Simulation summary

SnCo3Sc2 (P6_3/mmc, #194), 119Sn Mössbauer parameters
functional: r2SCAN
isomer shift (IS) at the Sn site relative to CaSnO3 or SnO2: 1.50 mm/s
Sn quadrupole splitting: -0.03 mm/s

SnInPt2 (Pmmn, #59), 119Sn Mössbauer parameters
functional: r2SCAN
isomer shift (IS) at the Sn site relative to CaSnO3 or SnO2: 1.76 mm/s
Sn quadrupole splitting: -0.57 mm/s
electric field gradient V_zz at Sn: 6.88 ×10²¹ V/m²
electric field gradient asymmetry η at the tin nucleus: 0.18

Sn2Cr7Ga2Zn2Ba2O22 (P-3m1, #164), 119Sn Mössbauer parameters
functional: r2SCAN
isomer shift (IS) at the Sn site relative to CaSnO3 or SnO2: 0.12 mm/s
Sn quadrupole splitting: -0.14 mm/s
electric field gradient V_zz at Sn: 1.69 ×10²¹ V/m²
electric field gradient asymmetry η at the tin nucleus: 0.00

Sn2Pd9V (P4/mmm, #123), 119Sn Mössbauer parameters
functional: r2SCAN
isomer shift (IS) at the Sn site relative to CaSnO3 or SnO2: 1.70 mm/s
Sn quadrupole splitting: -0.05 mm/s
electric field gradient V_zz at Sn: 0.60 ×10²¹ V/m²
electric field gradient asymmetry η at the tin nucleus: 0.00

Sn4MnSe5 (I4, #79), 119Sn Mössbauer parameters
functional: r²SCAN+rVV10
isomer shift (IS) at the Sn site relative to CaSnO3 or SnO2: 3.68 mm/s
Sn quadrupole splitting: 0.17 mm/s
electric field gradient V_zz at Sn: -1.85 ×10²¹ V/m²

NbSn (P213), 119Sn Mössbauer spectrum
functional: r2SCAN
isomer shift (IS) at the Sn site relative to CaSnO3 or SnO2: 1.74 mm/s
Sn quadrupole splitting: 1.00 mm/s
electric field gradient V_zz at Sn: -12.1 ×10²¹ V/m²
electric field gradient asymmetry η at the tin nucleus: 0.00

Sn2InPt3Y3 (Amm2, #38), 119Sn Mössbauer parameters
functional: r2SCAN
isomer shift (IS) at the Sn site relative to CaSnO3 or SnO2: 1.66 mm/s
Sn quadrupole splitting: 0.57 mm/s
electric field gradient V_zz at Sn: -6.89 ×10²¹ V/m²
electric field gradient asymmetry η at the tin nucleus: 0.10

AgAuSn6 (R-3), 119Sn Mössbauer spectrum
functional: r2SCAN
isomer shift (IS) at the Sn site relative to CaSnO3 or SnO2: 2.60 mm/s
Sn quadrupole splitting: 0.49 mm/s
electric field gradient V_zz at Sn: -5.87 ×10²¹ V/m²
electric field gradient asymmetry η at the tin nucleus: 0.13

Sn2SrO3 (Pcca, #54), 119Sn Mössbauer parameters
functional: r²SCAN+rVV10
isomer shift (IS) at the Sn site relative to CaSnO3 or SnO2: 2.68 mm/s
Sn quadrupole splitting: 1.94 mm/s
electric field gradient V_zz at Sn: -23.0 ×10²¹ V/m²
electric field gradient asymmetry η at the tin nucleus: 0.31

C10H22Cl4Se2Sn (C2/c, #15), 119Sn Mössbauer parameters
functional: r²SCAN+rVV10
isomer shift (IS) at the Sn site relative to CaSnO3 or SnO2: 0.94 mm/s
Sn quadrupole splitting: 0.14 mm/s
electric field gradient V_zz at Sn: 1.49 ×10²¹ V/m²
electric field gradient asymmetry η at the tin nucleus: 0.97

SnPt2Ca (P6_3/mmc, #194), 119Sn Mössbauer parameters
functional: r2SCAN
isomer shift (IS) at the Sn site relative to CaSnO3 or SnO2: 1.60 mm/s
Sn quadrupole splitting: -1.25 mm/s
electric field gradient V_zz at Sn: 15.1 ×10²¹ V/m²
electric field gradient asymmetry η at the tin nucleus: 0.00

SnPtNb6 (Pm-3, #200), 119Sn Mössbauer parameters
functional: r2SCAN
isomer shift (IS) at the Sn site relative to CaSnO3 or SnO2: 1.44 mm/s
Sn quadrupole splitting: 0.00 mm/s

SnGa2Au2La (P-3m1, #164), 119Sn Mössbauer parameters
functional: r2SCAN
isomer shift (IS) at the Sn site relative to CaSnO3 or SnO2: 2.26 mm/s
Sn quadrupole splitting: 0.45 mm/s
electric field gradient V_zz at Sn: -5.49 ×10²¹ V/m²
electric field gradient asymmetry η at the tin nucleus: 0.00

Y2Pt2Sn (Cmmm), 119Sn Mössbauer spectrum
functional: r2SCAN
isomer shift (IS) at the Sn site relative to CaSnO3 or SnO2: 1.80 mm/s
Sn quadrupole splitting: -1.28 mm/s
electric field gradient V_zz at Sn: 14.3 ×10²¹ V/m²
electric field gradient asymmetry η at the tin nucleus: 0.69

SnPbSr2Se4 (P2/m, #10), 119Sn Mössbauer parameters
functional: r²SCAN+rVV10
isomer shift (IS) at the Sn site relative to CaSnO3 or SnO2: 4.02 mm/s
Sn quadrupole splitting: -0.03 mm/s
electric field gradient V_zz at Sn: 0.41 ×10²¹ V/m²
electric field gradient asymmetry η at the tin nucleus: 0.13

Sn3GeBr8 (R-3m, #166), 119Sn Mössbauer parameters
functional: r²SCAN+rVV10
isomer shift (IS) at the Sn site relative to CaSnO3 or SnO2: 4.27 mm/s
Sn quadrupole splitting: -0.19 mm/s
electric field gradient V_zz at Sn: 2.29 ×10²¹ V/m²
electric field gradient asymmetry η at the tin nucleus: 0.10